{"formula": "cubic perovskite PbMoO3", "sg": "Pm-3m", "xc": "r2SCAN meta-GGA", "magnetic moment [μB/formula unit]": 0.00}
{"formula": "Ti2SbN", "sg": "P63/mmc", "xc": "r2SCAN meta-GGA", "magnetic moment [μB/formula unit]": 0.00}
{"formula": "NbO2F", "sg": "P3121", "xc": "r²SCAN+rVV10", "magnetic moment [μB/formula unit]": 0.00}
{"formula": "CrVAs2", "sg": "P-3m1", "xc": "GGA-PBEsol", "remark": "another spin order may be lower", "magnetic moment [μB/formula unit]": 3.13}